DD-RSH-CAM predicts that a Na self-interstitial in NaTa$_{3}$O$_{8}$ [Ibam] has a charge-state transition level (+/0) referenced to the VBM of 5.21 eV and a charge-state transition level (+/0) under the CBM of 0.01 eV.
r²SCAN+U gives Bi$_{2}$CoGaO$_{6}$ [Cm] an average volume per atom of 13.2 A^3/atom.
r²SCAN gives Nb$_{2}$Ru$_{3}$Ga [Cmmm] a lightness (L*) of 80, an a* of -3, a CIELAB b* of -3 and a colour coordinate C* (CIELAB) of 4.
r²SCAN gives MnTiVSe$_{4}$ [Cm] (at 300 K) a cubic anharmonicity of the forces at classical thermal amplitudes as a percentage of the harmonic term of 18, a percent of heat-carrying phonon scattering due to four-phonon processes of 6 and a coherence contribution to lattice thermal conductivity in percent of 5.
r²SCAN predicts that CaPdCuZn [R3m] has a Pd 4d orbital occupancy per atom of 9.6, a barycentre of the filled part of the Pd 4d band referenced to the Fermi energy of -3.19 eV, a Cu 3d orbital occupancy per atom of 9.8, a barycentre of the filled part of the Cu 3d band referenced to the Fermi energy of -3.01 eV, a Zn 3d orbital occupancy per atom of 10 and a barycentre of the filled part of the Zn 3d band referenced to the Fermi energy of -7.38 eV.
HSE06 gives CrGeI4 [P2/m] a calculated smallest direct gap of 1.92 eV.
r²SCAN gives yttrium oxyorthogermanate [Pnma] a mean on-site force constant Φ$_{ii}$ of Y of 228 N/m, a mean on-site force constant Φ$_{ii}$ of Ge of 494 N/m and a mean on-site force constant Φ$_{ii}$ of O of 216 N/m.
r²SCAN predicts that Mg8Ag2Sn [Imm2] has a formation energy per atom of -0.10 eV per atom.